DFT results

W2Co3Ir3 in Pm, 193Ir Mössbauer spectrum
functional: r2SCAN meta-GGA
mean isomer shift δ with respect to metallic iridium: 1.12 mm/s

WFe5Ir6 in Immm, 193Ir Mössbauer spectrum
functional: r2SCAN meta-GGA
mean isomer shift δ with respect to metallic iridium: 0.58 mm/s

Hf4MoIr3 in I4/mmm, 193Ir Mössbauer spectrum
functional: r2SCAN meta-GGA
mean isomer shift δ with respect to metallic iridium: 1.30 mm/s

Co2Ir in Cm, 193Ir Mössbauer spectrum
functional: r2SCAN meta-GGA
mean isomer shift δ with respect to metallic iridium: 0.84 mm/s

Ca8Ir2Sn in C2, 193Ir Mössbauer spectrum
functional: r2SCAN meta-GGA
mean isomer shift δ with respect to metallic iridium: 2.18 mm/s

Ca4Ir7As6 in Im-3m, 193Ir Mössbauer spectrum
functional: r2SCAN meta-GGA
mean isomer shift δ with respect to metallic iridium: -0.83 mm/s

BaIr2GaGe in P4/nmm, 193Ir Mössbauer spectrum
functional: r2SCAN meta-GGA
mean isomer shift δ with respect to metallic iridium: 0.21 mm/s

FeIr6Zn in P4/mmm, 193Ir Mössbauer spectrum
functional: r2SCAN meta-GGA
mean isomer shift δ with respect to metallic iridium: 0.19 mm/s

Ti2Ir2GaAl in P-6m2, 193Ir Mössbauer spectrum
functional: r2SCAN meta-GGA
mean isomer shift δ with respect to metallic iridium: 0.78 mm/s

NbIrSe4 in Pmn2_1, 193Ir Mössbauer spectrum
functional: r2SCAN+rVV10
mean isomer shift δ with respect to metallic iridium: -0.48 mm/s

NiRh4Ir7 in P-1, 193Ir Mössbauer spectrum
functional: r2SCAN meta-GGA
mean isomer shift δ with respect to metallic iridium: 0.38 mm/s